Calculated properties

tetragonal InNi6Pd9 in P4/mmm, No. 123 by DFT-r2SCAN (remark: the magnetic order is undecided) => magnetic moment 7.61 μB/formula unit
orthorhombic HfLaMnO5 in Pnma, No. 62 by r2SCAN+U => magnetic moment 0.00 μB/formula unit
orthorhombic BeHg3S4 in Pmn2_1, No. 31 by r2SCAN+rVV10 => magnetic moment 0.00 μB/formula unit
Ca3Mn2CoSi3 in C2/m by DFT-r2SCAN => magnetic moment 0.00 μB/formula unit
monoclinic BiLaN2 in C2/c, No. 15 by DFT-r2SCAN => magnetic moment 0.00 μB/formula unit
monoclinic AgP2Se6V in C2, No. 5 by HSE03 => magnetic moment 2.0 μB/formula unit
monoclinic CeHgO3Rb in C2/m, No. 12 by DFT-r2SCAN => magnetic moment 0.00 μB/formula unit
monoclinic O19Zn20 in Pm, No. 6 by DFT-r2SCAN => magnetic moment 0.00 μB/formula unit